Sr$_2$CaO$_3$ (#164)
functional: r2SCAN
cell volume V (6 atoms): 95.94 Å³
volume per atom: 15.99 Å³

Pd$_8$GaSn$_2$ (#71)
functional: r2SCAN
conventional cell volume: 357.7 Å³
number of formula units Z: 2
volume per atom: 16.26 Å³

ZnCd$_2$Se$_2$Te (#156)
functional: r2SCAN
unit cell volume (Z = 1): 172.6 Å³

Sc4O3N (Pm-3m)
functional: r2SCAN
volume of the conventional unit cell: 88.64 Å³
number of formula units Z: 1

Ti$_9$V$_2$Co$_2$NiC$_{11}$ (#123)
functional: r2SCAN
cell volume V (Z = 1): 253.8 Å³
volume per atom: 10.15 Å³

ScMnP (#189)
functional: r2SCAN
volume of the conventional unit cell (Z = 3): 138.2 Å³
volume per atom: 15.36 Å³

bcc potassium metal
functional: AM05
unit-cell volume (2 atoms): 148.3 Å³

Mn$_3$Be (#223)
functional: revTPSS
unit cell volume: 77.36 Å³
number of formula units Z: 2

Ba$_3$Al$_2$Si$_2$ (#71)
functional: PBEsol
conventional cell volume: 426.2 Å³
number of atoms in the cell: 14

TaNbPd$_4$ (#65)
functional: MACE-MPA-0 (machine-learned potential)
volume of the unit cell: 195.6 Å³
number of formula units Z: 2

alpha-germanium monotelluride (#160)
functional: B1WC
cell volume (hexagonal axes): 156.6 Å³
number of formula units Z: 3
volume per atom: 26.11 Å³

DyZnTl (P63/mmc)
functional: r²SCAN+D3(BJ)-ATM
unit cell volume (Z = 2): 136.9 Å³
volume per atom: 22.82 Å³

platinum monohydride (PtH) (#225)
functional: AM05
unit cell volume: 70.92 Å³
number of formula units Z: 4

Ag$_6$CdGa (#123)
functional: OFR2
unit cell volume (Z = 1): 135.7 Å³

AgCuSe (C2/m)
functional: r2SCAN
unit-cell volume (Z = 32): 1893 Å³

Ga$_7$N$_2$P$_2$As$_3$ (#160)
functional: PET-MAD-S 1.6 (machine-learned potential)
conventional cell volume (hexagonal axes): 782.9 Å³
number of formula units Z: 3
volume per atom: 18.64 Å³

Si$_3$C (#157)
functional: GFN1-xTB (tight binding)
cell volume: 192.3 Å³
number of formula units Z: 3
volume per atom: 16.03 Å³

LuScNb$_2$O$_8$ (#119)
functional: PBEsol
volume of the conventional unit cell: 320.5 Å³
number of atoms in the cell: 24

CuSn$_7$O$_8$ (#107)
functional: PBE+D3(BJ)
cell volume: 545.1 Å³
number of formula units Z: 2

Fe2ZrSi2 (I4/mmm)
functional: PBEsol
unit cell volume (10 atoms): 135.1 Å³

Hf$_3$SSe$_3$Te$_2$ (#156)
functional: HSE06+D3(BJ)
unit cell volume: 222.8 Å³
number of formula units Z: 1

YScCu4 (C2/m)
functional: HSE06
cell volume: 200.3 Å³
number of formula units Z: 2

Mn3Ni (Pm-3n)
functional: r2SCAN
cell volume (8 atoms): 83.44 Å³

CsTaBr6 (F-43m)
functional: r²SCAN+rVV10
cell volume: 1184 Å³
number of formula units Z: 4
volume per atom: 36.99 Å³